| formula | symmetry | theory | result |
|---|---|---|---|
| Zn5Sc3 | Cmmm | r2SCAN meta-GGA | volume of the conventional unit cell 277.7 Å³; number of formula units Z 2 |
| monoclinic Cs₂ScTa₃O₁₀ | Cm | r2SCAN meta-GGA | volume of the conventional unit cell (Z = 2) 524.5 Å³; volume per atom 16.39 Å³ |